Simulation summary

With HSE06, we obtain for a defect pair of a substitutional sulfur impurity at the oxygen site and a substitutional strontium impurity at the hafnium site (SO–SrHf) in monoclinic hafnium dioxide [P2_1/c] a net spin moment at charge +2 of 0 Bohr magnetons, a net spin moment at charge 0 of 0 Bohr magnetons and a net spin moment at charge -2 of 0 Bohr magnetons.

Calculations on a defect pair of a substitutional indium impurity at the gallium site and a substitutional tellurium impurity at the arsenic site (InGa–TeAs) in cubic gallium(III) arsenide with HSE06 yield a net spin moment at charge +1 of 0 Bohr magnetons.

With HSE06, we obtain for a defect pair of a substitutional phosphorus impurity at the silicon site and a hydrogen interstitial defect (P_Si–H_i) in 3C-carborundum [F-43m] a net spin moment at charge +2 of 0 Bohr magnetons and a net spin moment at charge 0 of 0 Bohr magnetons.

With HSE06, we obtain for a substitutional carbon impurity at the nitrogen site (CN) in β-trisilicon tetranitride a net spin moment at charge +1 of 0 Bohr magnetons, a net spin moment at charge 0 of 1 Bohr magnetons and a net spin moment at charge -1 of 0 Bohr magnetons.